DFT results

crystal; space group; method; result
sphalerite zinc telluride; -; DFT-r2SCAN; "unit cell volume 228.5 Å³; number of formula units Z 4"
ordered Mg0.5Zn0.5SnO3; R3, #146; DFT-r2SCAN; unit cell volume (hexagonal axes, 30 atoms) 335.4 Å³
SrAlGe; P-6m2; PET-MAD-S 1.6 (machine-learned potential); "unit cell volume 76.35 Å³; number of atoms in the cell 3"
ordered Mg0.5Zn0.5O; Pmmn, #59; MACE-MPA-0 (machine-learned potential); unit cell volume (16 atoms) 158.6 Å³
body-centered cubic elemental potassium; -; DFT-PBEsol; "unit cell volume 142.0 Å³; number of atoms in the cell 2"
Pd3PtB2; Pm, #6; DFT-r2SCAN; "unit cell volume 76.92 Å³; number of atoms in the cell 6"
TiW3; C2/m; SevenNet-l3i5 (machine-learned potential); "unit cell volume 128.1 Å³; number of formula units Z 2"
La3Zn2; I4/mmm, #139; HISS; unit cell volume (Z = 2) 298.5 Å³
NiMn4Fe3O8; R-3m; DFT-r2SCAN; "unit cell volume (hexagonal axes, Z = 3) 486.7 Å³; volume per atom 10.14 Å³"
SrCu2N2; P2/m, #10; DFT-PBE; "unit cell volume 71.66 Å³; number of atoms in the cell 5"
Sc4Rh2PdAu; R-3m; DFT-r2SCAN; "unit cell volume (hexagonal axes) 422.9 Å³; number of atoms in the cell 24"
NiRu; P4/mmm, #123; DFT-PBE; "unit cell volume 24.94 Å³; number of atoms in the cell 2"
RbYCl2Br2; R3m, #160; DFT-r2SCAN; "unit cell volume (hexagonal axes) 579.0 Å³; number of formula units Z 3"
Li8V9O12(AsO4)7; Pm, #6; r2SCAN+U; "unit cell volume (Z = 1) 729.0 Å³; volume per atom 11.39 Å³"
YSc2AlN4; C2/m, #12; MACE-MPA-0 (machine-learned potential); unit cell volume (16 atoms) 186.3 Å³
RaPaUO6; P4/nmm, #129; r2SCAN+U; "unit cell volume 327.4 Å³; number of atoms in the cell 18; volume per atom 18.19 Å³"
Bi2Sn2Te5; P-3m1, #164; r2SCAN+rVV10; "unit cell volume 301.9 Å³; number of formula units Z 1; volume per atom 33.55 Å³"
SnP4S7; P-3m1, #164; SCAN+rVV10; "unit cell volume 221.2 Å³; number of atoms in the cell 12"
antifluorite Mg2Ge; Fm-3m; SCAN; unit cell volume (Z = 4) 256.5 Å³
C16H8Ag2F6N2O4; C2/c, #15; r2SCAN+rVV10; unit cell volume (152 atoms) 1631 Å³
cobalt(IV) oxide (CoO2); C2/m, #12; r2SCAN+U; "unit cell volume 160.9 Å³; number of atoms in the cell 18; volume per atom 8.940 Å³"
Tl3AgPu2O9; P-3m1, #164; r2SCAN+U; unit cell volume (Z = 1) 237.9 Å³
Cu5Sn2S7; C2, #5; DFT-r2SCAN; unit cell volume (28 atoms) 546.6 Å³
Ta2Ru2NiCo3; C2/m; DFT-HSE06; unit cell volume (Z = 2) 202.7 Å³